Simulation summary

We ran AMSET in r2SCAN on CsLuO2 (P21/m) (temperature: 300, carriers: holes, doping: 19) and found that its AMSET thermopower at 300 K for 10¹⁹ cm⁻³ hole doping is 438 uV/K.
We ran AMSET (r2SCAN's bands fitted to HSE06's, with spin-orbit coupling) on Li3CuS2 (P-4m2) (temperature: 300, bands: hse06, carriers: holes, doping: 19) and found that its AMSET thermopower at 300 K for 10¹⁹ cm⁻³ hole doping is 367 uV/K, its AMSET-calculated p-type power factor maximized over carrier concentration at 300 K is 19.4 μW/(cm K²) and its dimensionless figure of merit at 300 K, optimized over hole concentration, for an assumed phonon thermal conductivity is 0.35.
When ordered GeSb0.5P1.5 (Pnma, no. 62) (temperature: 300, bands: hse06, carriers: holes, doping: 19) is calculated with AMSET without the carriers' screening of phonons (r2SCAN's bands fitted to HSE06's, with spin-orbit coupling), the AMSET thermopower at 300 K for 10¹⁹ cm⁻³ hole doping is 361 uV/K.